DFT results

crystal & space group & theory & unit-cell volume (10 atoms) [Å³] & volume per atom [Å³] \\
\hline
SrAuPdSi$_2$ & I$\bar{4}$m2, #119 & PET-OMAD-S (machine-learned potential) & 186.0 & 18.60 \\